First-principles data

With DFT-r2SCAN, we obtain for Zr3Ni4Bi4 (space group I-42m, tetragonal) an electron density-of-states effective mass of 1.0 m_0, an effective density of states for electrons at T = 300 K of 2.6e+19 per cm³, an energy offset of the second conduction band from the first of 0.00 eV, an effective mass (holes) of 0.70 m_0, a DOS effective mass m*_DOS (holes) of 2.0 m_0 and a Nv at 300 K of 7.2e+19 per cm³.
With DFT-r2SCAN, we obtain for LaPdCuAl5 (space group Imm2) a plasma energy of 4.47 eV, a Fermi velocity vF (rms) of 6.69 ×10⁵ m/s, a ρ·λ of 17.3 ×10⁻¹⁶ Ω m², a lowest Drude plasma frequency of 4.03 eV, a plasma frequency along the direction where it is highest of 4.98 eV and a ρλ along the most favorable axis of 14.2 ×10⁻¹⁶ Ω m².
Calculations on Ge on Ga's site next to Mg on Ga's site in beta-Ga2O3 (space group C2/m) with DFT-HSE06 yield a (+/0) donor level above the valence band of 0.47 eV and a (+/0) donor level below the conduction band of 3.71 eV.
Calculations on PaCu5 (space group F-43m, cubic) with DFT-r2SCAN yield a dNN(Cu–Cu) of 2.44 Å and a dNN(Pa–Cu) of 2.90 Å.
With r2SCAN with HSE06's shift, we obtain for amorphous In45Sn37Ga18 oxide (remark: a learned potential made the glass) a n at 633 nm of 2.075.
Calculations on a Nb atom occupying a Zr lattice site in wurtsalt ZnZrN2 with r2SCAN with HSE06 band edges (remark: further charges may be stable) yield a zero-phonon line (ZPL) for hole capture at q = 0 of 2.30 eV, a Franck–Condon relaxation energy on hole trapping by the 0 charge state of 0.52 eV, a mean phonon energy Eph for capture of a hole by the 0 charge state of 69 meV and a free-to-bound emission peak (radiative hole capture, initial q = 0) of 1.78 eV.
Calculations on Tl3PaV2S6 (space group C2/m, monoclinic) with DFT-r2SCAN yield a max. atomic-sphere spin moment ms of 2.25 μ_B.
With r2SCAN+U shifted to the HSE06 gap, we obtain for CaMnFeF6 (space group P4_2nm, tetragonal) an ordinary refractive index at 589 nm of 1.49 and an index of refraction for c-polarized light (589 nm) of 1.51.
With DFT-r2SCAN, we obtain for La5Pd2Ge5 (space group C2/m) a number of electrons in occupied 5d states per La atom of 2.0, a centre of gravity of the occupied La 5d states with respect to the Fermi energy of -2.16 eV, a number of electrons in occupied 4f states per La atom of 0.2, a centre of gravity of the occupied La 4f states with respect to the Fermi energy of -1.35 eV, a number of electrons in occupied 4d states per Pd atom of 9.2 and a centre of gravity of the occupied Pd 4d states with respect to the Fermi energy of -3.28 eV.
With r2SCAN+rVV10, we obtain for C24H20O4PRe (space group I-4, tetragonal) a rigidity modulus of 4.1 GPa, a modulus of elasticity in tension of 11.2 GPa, a Poisson's ratio ν of 0.37, a mass per unit volume of 1.91 g/cm3, a modulus of hydrostatic compression of 13.4 GPa and an elastic anisotropy (universal index) of 7.9.
With r2SCAN+rVV10 with HSE06 band edges, we obtain for cubic magnesium stannide (111) with a β-W(111) overlayer (remark: this method failed a lab check: a barrier's change between two metals on one substrate) a Schottky barrier height for electrons of 0.22 eV and a Schottky barrier height for holes of -0.18 eV.
Calculations on Mn2RhPt9 (space group P4/mmm, tetragonal) with DFT-r2SCAN yield a relative change in magnetic moment per unit volumetric strain, (dM/M)/(dV/V) of 0.58 and a modulus of hydrostatic compression of 237 GPa.
With r2SCAN+U+rVV10, we obtain for C2H7Cl2MnNO2 (space group C2/c, monoclinic) an effective electron mass in the a direction of 4.0 m_0 and an electron effective mass me* along the b direction of 6.4 m_0.
Calculations on a fluorite calcium fluoride (111)/orthorhombic aluminum tantalate (010) heterostructure with r2SCAN+rVV10 with HSE06 band edges yield a valence band offset Ev(CaF2) − Ev(AlTaO4) of -3.16 eV and a conduction band offset Ec(CaF2) − Ec(AlTaO4) of 1.35 eV.
Calculations on Pr2Rh3Si (space group R-3m, rhombohedral) with DFT-r2SCAN yield a ΔEf of -0.86 eV per atom.
Calculations on a CsCl-type SmRh(100)/cubic sodium chloride (100) stack with r2SCAN+rVV10 yield a shortest nearest-neighbour distance across the interface of 2.56 Å and an interface dipole potential step ΔV of 1.44 eV.
With r2SCAN+rVV10, we obtain for glassy Si32.6La5.6Al2O26.3N33.5 (remark: a learned potential made the glass) a harmonic heat capacity at 500 K of 0.750 J/g·K and a harmonic heat capacity at 600 K of 0.799 J/g·K.
With r2SCAN+rVV10, we obtain for a F atom occupying a B lattice site in Co2B (space group I4/mcm, tetragonal) (1/8 substitution) a ΔE_sub of 1.95 eV.
With r2SCAN+rVV10, we obtain for K3BaI4 (space group P63/mmc) a local magnetic moment on Ba of 0.24 μ_B.
With r2SCAN+rVV10, quasi-harmonic to first order, we obtain for zinc blende BeS a r2SCAN-calculated average linear thermal expansivity at T = 300 K of 6.4 ppm/°C, a mean linear CTE (300–1000 K, r2SCAN) of 8.7 ppm/°C, a Grüneisen γ (300 K, r²SCAN) of 0.89 and a r2SCAN thermal pressure coefficient at 300 K of 1.85 MPa/K.
Calculations on Sc2Mg3Al2 (space group Cmmm, orthorhombic) with DFT-r2SCAN yield a density of states at the Fermi level of 0.47 per eV per atom.
Calculations on SrS2 (space group I4/mcm, tetragonal) (at 3 GPa) with DFT-PBEsol yield a minimum optical phonon frequency ω_min at the Γ point (imaginary modes negative) of 40.66 cm^-1, a κl,avg (300 K) of 5.693 W m⁻¹ K⁻¹, a phonon thermal conductivity perpendicular to the c-axis at 300 K of 5.660 W m⁻¹ K⁻¹, a lattice thermal conductivity parallel to c (300 K) of 5.758 W m⁻¹ K⁻¹ and a lattice thermal conductivity (κxx + κyy + κzz)/3 at 300 K with one isotope per element of 5.727 W m⁻¹ K⁻¹.
Calculations on Ni2Pt3Zn (space group P4/mmm, tetragonal) with DFT-r2SCAN yield a real part ε1 of the complex permittivity for 633 nm light of -6.6 and an imaginary permittivity ε″ at 633 nm of 21.
Calculations on Pb2AuI7 (space group P-1, triclinic) with r2SCAN with spin–orbit coupling (remark: The undoped crystal's own electrons and holes change the coefficient by 10 μV/K or more up to 10¹⁸ per cm³ at 600 K and up to 10¹⁹ at 900 K, and the second set's often at heavier doping and lower temperature too. Those values, of which some even have their sign reversed, hang on the gap, and on giving electrons and holes the same relaxation time. r2SCAN usually makes a gap too narrow. HSE06 gives these bands a gap of 1.29 eV) yield an intrinsic carrier concentration at 600 K of 8.8e+16 per cm³ and an intrinsic carrier concentration at 900 K of 2.8e+18 per cm³.
With r2SCAN+rVV10, we obtain for NaCaNpCl6 (space group P-31c, trigonal) an electron density-of-states effective mass of 32 m_0, an effective density of states for electrons at T = 300 K of 4.6e+21 per cm³, a gap to the next-higher conduction band in the same spin channel of 0.00 eV, an energy separation to the opposite-spin conduction band minimum of 0.83 eV, a DOS effective mass m*_DOS (holes) of 23 m_0 and a Nv at 300 K of 2.9e+21 per cm³.
With SCAN0, we obtain for RbHS (space group I4/m, tetragonal) a V/N of 22.5 A^3/atom.
Calculations on Sr2MgPt4Zn3 (space group P-4m2) with DFT-r2SCAN yield a total DOS at the Fermi energy calculated with SOC of 0.28 per eV per atom.
With DFT-r2SCAN, we obtain for ZrFeNi (space group Imma, orthorhombic) a ΔEf of -0.24 eV per atom.
Calculations on C9H13N5O5 (space group P2_1, monoclinic) with r2SCAN+rVV10 yield a CBM effective mass of 29.00 m_0.
With DFT-r2SCAN, we obtain for La2MgSn9 (space group P4/mmm, tetragonal) a bare Drude plasma energy of 5.47 eV, an energy of the lowest plasmon mode of 13.32 eV, a localized surface plasmon resonance quality factor −ε1/ε2 at 633 nm of 1.1, a solar absorptance at zero transmittance of 21 %, a visible light transmission (VLT) through a 10 nm film of 18 % and a spectral width of the hyperbolic regime of 0.00 eV.
Calculations on Ti4S7Te (space group R3m) with PET-MAD-S 1.6 (machine-learned potential) yield a minimum optical phonon frequency ω_min at the Γ point (imaginary modes negative) of 70.89 cm^-1.
With DFT-PBEsol, we obtain for Ta2Zr3VN6 (space group P-6m2, hexagonal) a bulk modulus B0 of 299 GPa.